Within PET-MAD-S 1.6 (machine-learned potential), SrCuPb (space group P6_3/mmc) is found to have a lowest optical phonon frequency at Γ (imaginary shown as negative) of 50.86 cm^-1.
Within DFT-PBEsol, MgTi2Cr (space group P4/mmm) is found to have a lowest optical phonon frequency at Γ (imaginary shown as negative) of 117.0 cm^-1.
Within DFT-HSE06, YNiInSi2 (space group I-4m2) is found to have a lowest optical phonon frequency at Γ (imaginary shown as negative) of 83.04 cm^-1.
Within PET-OMat-S+D3(BJ) (machine-learned potential), Sc2SbAsO6 (space group R3m) (+0.8% biaxial strain in the (10-10) plane) is found to have a lowest optical phonon frequency at Γ (imaginary shown as negative) of 52.33 cm^-1.
In3BiTe4 (space group I4/mmm) was studied in DFT-HSE06, where its lowest optical phonon frequency at Γ (imaginary shown as negative) equals 30.00 cm^-1.
Within DFT-PBEsol, perovskite KZnF3 (space group Pm-3m) (+2.4% biaxial strain in the (110) plane) is found to have a lowest optical phonon frequency at Γ (imaginary shown as negative) of 96.46 cm^-1, a direction-averaged optical dielectric constant of 2.398 and a static refractive index n(0) averaged over directions of 1.549. In experiments on unstrained KZnF3 (Pm-3m), the refractive index is 1.53 (at 589 nm). In experiments on unstrained KZnF3 (cubic perovskite, Pm-3m), the electronic permittivity is 2.34.
Within r2SCAN+rVV10, rhombohedral BN is found to have a lowest optical phonon frequency at Γ (imaginary shown as negative) of 761.8 cm^-1.
WRu2Ni (space group P4/mmm) was studied in DFT-PBEsol, where its lowest optical phonon frequency at Γ (imaginary shown as negative) equals 119.9 cm^-1.
Within vdW-DF2, gamma-Mg2GeO4 (+1.5% uniaxial strain along [001]) is found to have a lowest optical phonon frequency at Γ (imaginary shown as negative) of 195.0 cm^-1.
Within DFT-PBEsol, Sr2Si3Al5 (space group P-4m2) is found to have a lowest optical phonon frequency at Γ (imaginary shown as negative) of 67.66 cm^-1, a phonon contribution to the basal-plane electrical resistivity at room temperature of 20.09 uOhm cm, a c-axis resistivity due to electron-phonon scattering at room temperature of 109.5 uOhm cm, an electron-phonon mass enhancement parameter λ of 0.655 and an electron mean free path (EMFP) at room temperature of 5.536 nm.
CaNiPdSi2 (space group I-4m2) was studied in DFT-PBEsol, where its lowest optical phonon frequency at Γ (imaginary shown as negative) equals 136.0 cm^-1.
Within PET-OMat-S (machine-learned potential), AuGeAs2 (space group C2/m) (+1.5% biaxial strain in the (010) plane) is found to have a lowest optical phonon frequency at Γ (imaginary shown as negative) of -47.64 cm^-1.
C16 Zr2Ni (space group I4/mcm) (+0.75% uniaxial strain along [110]) was studied in DFT-r2SCAN, where its lowest optical phonon frequency at Γ (imaginary shown as negative) equals 122.0 cm^-1.
Within DFT-HSE06, V8SiGe3 (space group P422) is found to have a lowest optical phonon frequency at Γ (imaginary shown as negative) of 89.58 cm^-1.
HfSn2 (space group Cmcm) (-2.25% biaxial strain in the (001) plane, other dimensions held) was studied in DFT-HSE06, where its lowest optical phonon frequency at Γ (imaginary shown as negative) equals 70.02 cm^-1.
Al2Si2O7 (space group C2/m) was studied in DFT-PBEsol (remark: doubtful: two programs disagree under PBEsol), where its lowest optical phonon frequency at Γ (imaginary shown as negative) equals 14.38 cm^-1.
NiHf (space group P21/m) was studied in DFT-PBEsol, where its lowest optical phonon frequency at Γ (imaginary shown as negative) equals 95.04 cm^-1.
Within DFT (LDA), galena (PbS) (+1% uniaxial strain along [110]) is found to have a lowest optical phonon frequency at Γ (imaginary shown as negative) of 73.61 cm^-1.
Within SevenNet-l3i5 (machine-learned potential), La2AgMg (space group Amm2) (on the lattice of Sr2AgMg) is found to have a lowest optical phonon frequency at Γ (imaginary shown as negative) of 44.43 cm^-1.
Zr3Sc3Ru2Au4 (space group I4/mmm) was studied in DFT-HSE06, where its lowest optical phonon frequency at Γ (imaginary shown as negative) equals 36.26 cm^-1.
Within SG4, MgBe2SeS2 (space group Cc) (-1.2% uniaxial strain along [001]) is found to have a lowest optical phonon frequency at Γ (imaginary shown as negative) of 83.56 cm^-1.
Within DFT-r2SCAN, In4AlAs3Sb2 (space group R3m) is found to have a lowest optical phonon frequency at Γ (imaginary shown as negative) of 28.88 cm^-1.
Within DFT-HSE06, CaSiN2 (space group I-42d) is found to have a lowest optical phonon frequency at Γ (imaginary shown as negative) of 149.4 cm^-1.
LaBiAl2O6 (space group Imm2) (-3% uniaxial strain along [100]) was studied in DFT-HSE06, where its lowest optical phonon frequency at Γ (imaginary shown as negative) equals 67.40 cm^-1.